Calculated properties

When Zr2CoNi (Amm2) is calculated with PET-OMat-S (machine-learned potential), the ΔH$_f$ is -0.42 eV/atom.

When GaCo$_4$Fe$_3$ (P4/mmm, No. 123) is calculated with GGA-PBEsol, the ΔH$_f$ is -0.13 eV/atom.

When Mo$_2$BSi (P6$_3$/mmc, No. 194) is calculated with r2SCAN+SOC, the ΔH$_f$ is -0.32 eV/atom.

We ran r²SCAN on AlGa$_3$InP$_5$ (Imm2, No. 44) and found that its ΔH$_f$ is -0.52 eV/atom.

We ran PET-OMATPES (a learned potential that was trained on r2SCAN), at its own relaxed structure and not DFT's on L21 SnTiPd$_2$ and found that its ΔH$_f$ is -0.61 eV/atom.

We ran GAM on Ga$_5$In$_2$P$_3$Sb$_4$ (R3m, No. 160) and found that its ΔH$_f$ is -0.13 eV/atom.

When MnMgP (P4/nmm, No. 129) is calculated with SOGGA, the ΔH$_f$ is -0.56 eV/atom.

When IrNaK$_3$O$_6$ (R$\bar{3}$c, No. 167) is calculated with r²SCAN, the ΔH$_f$ is -1.29 eV/atom.

We ran r²SCAN on SnPd$_6$Fe (P4/mmm, No. 123) and found that its ΔH$_f$ is -0.31 eV/atom.

When AlNiZr (P6$_3$/mmc, No. 194) is calculated with vdW-DF-C09 (remark: doubtful: it includes the strain energy of another functional's geometry), the ΔH$_f$ is -0.57 eV/atom.

When GaAlCr$_4$ (Cmmm, No. 65) is calculated with LDA, the ΔH$_f$ is -0.10 eV/atom.

We ran r²SCAN on TaHf$_2$MnN$_5$ (Cmcm, No. 63) and found that its ΔH$_f$ is -1.33 eV/atom.